Compound  Space group  Functional  Result
DyNiAl  #189  r2SCAN, harmonic, at constant volume  r2SCAN harmonic phonon heat capacity at 298 K 70.2 J/(mol K)
SrNiRhAs2  #119  DFT-r2SCAN  E_hull 44 meV atom⁻¹; cohesion energy 4.29 eV/atom; N(EF) 0.74 per eV per atom; Sommerfeld constant without mass enhancement 8.75 mJ/(mol K²); volumetric mass density 6.84 g/cm^3
RuRh2Pt  #123  PBEsol+DMFT  electronic specific heat coefficient 10.884 mJ/(mol K²)
Sn-substituted PtIn2 (4 of 14 In sites)  -  DFT-r2SCAN  relative volume change upon formation from the pure elements -4.00 %; ΔHf -0.6059 eV/atom; energy relative to competing phases -0.0224 eV/atom